DFT results

According to PBE+D3(BJ), S (#152) has a cell volume V (3 atoms) of 71.51 Å³ and a volume per atom of 23.84 Å³. At the r2SCAN+D3(BJ) level, Ta2HfS5Se (#156) shows a volume of the conventional unit cell (9 atoms) of 186.7 Å³.